Computed values

DFT (LDA) run on Cs2KVBr6 [#225], antiferromagnetic order between adjacent (001) planes (remark: doubtful: it includes the strain energy of another functional's geometry) finished: energy relative to the ferromagnetic start = 25.67 meV per V atom